Simulation summary

LaGdAl₂O₆ (R32, no. 155) | r²SCAN | unit-cell volume (hexagonal axes, Z = 3): 318.9 Å³
LaYAl2Se6 (R32) | vdW-DF-cx | volume of the conventional unit cell (hexagonal axes): 698.4 Å³ | number of atoms in the cell: 30